Computed values

With DFT (r2SCAN), we obtain for WMoIrCoCu4 in Amm2 a volume of the conventional unit cell of 206.8 Å³ and a number of formula units Z of 2.